Calculations on Al3CoSc2 (#194) with DFT (r2SCAN) (remark: metallic, and in good metals electrons carry most of the heat) yield a bulk-to-shear modulus ratio of 1.24, a longitudinal acoustic velocity of 7.64 km s⁻¹, a transverse sound velocity of 4.76 km s⁻¹, a mean sound speed of 5.25 km s⁻¹, a Debye temperature of 614 K and a lower limit of lattice thermal conductivity of 1.5 W m-1 K-1.
Calculations on CrPd2O6 (#2) with r²SCAN+rVV10 yield a bulk-to-shear modulus ratio of 1.77, a longitudinal acoustic velocity of 4.90 km s⁻¹, a transverse sound velocity of 2.78 km s⁻¹, a mean sound speed of 3.09 km s⁻¹, a Debye temperature of 412 K and a lower limit of lattice thermal conductivity of 1.2 W m-1 K-1.
With r²SCAN+U, we obtain for V2Sr3O6 (#2) a bulk-to-shear modulus ratio of 2.37, a longitudinal acoustic velocity of 6.01 km s⁻¹, a transverse sound velocity of 3.12 km s⁻¹, a mean sound speed of 3.50 km s⁻¹, a Debye temperature of 440 K and a lower limit of lattice thermal conductivity of 1.2 W m-1 K-1.
With DFT (r2SCAN), we obtain for Cu2CoLa2 (#12) (remark: metallic, and in good metals electrons carry most of the heat) a bulk-to-shear modulus ratio of 3.53, a longitudinal acoustic velocity of 3.32 km s⁻¹, a transverse sound velocity of 1.51 km s⁻¹, a mean sound speed of 1.70 km s⁻¹, a Debye temperature of 180 K and a lower limit of lattice thermal conductivity of 0.45 W m-1 K-1.
With r²SCAN+rVV10, we obtain for Ti2SeS3 (Pm) a bulk-to-shear modulus ratio of 1.45, a longitudinal acoustic velocity of 4.52 km s⁻¹, a transverse sound velocity of 2.71 km s⁻¹, a mean sound speed of 3.00 km s⁻¹, a Debye temperature of 328 K and a lower limit of lattice thermal conductivity of 0.75 W m-1 K-1.
With DFT (r2SCAN), we obtain for Co2Ta4C (#227) (remark: metallic, and in good metals electrons carry most of the heat) a bulk-to-shear modulus ratio of 1.95, a longitudinal acoustic velocity of 5.36 km s⁻¹, a transverse sound velocity of 2.96 km s⁻¹, a mean sound speed of 3.30 km s⁻¹, a Debye temperature of 407 K and a lower limit of lattice thermal conductivity of 1.1 W m-1 K-1.
Calculations on PtIr2Mo2B5 (#44) with DFT (r2SCAN) (remark: metallic, and in good metals electrons carry most of the heat) yield a bulk-to-shear modulus ratio of 1.89, a longitudinal acoustic velocity of 6.28 km s⁻¹, a transverse sound velocity of 3.50 km s⁻¹, a mean sound speed of 3.89 km s⁻¹, a Debye temperature of 525 K and a lower limit of lattice thermal conductivity of 1.5 W m-1 K-1.
Calculations on Ir2NiYB2 (#65) with DFT (r2SCAN) (remark: metallic, and in good metals electrons carry most of the heat) yield a bulk-to-shear modulus ratio of 1.75, a longitudinal acoustic velocity of 5.86 km s⁻¹, a transverse sound velocity of 3.34 km s⁻¹, a mean sound speed of 3.71 km s⁻¹, a Debye temperature of 475 K and a lower limit of lattice thermal conductivity of 1.3 W m-1 K-1.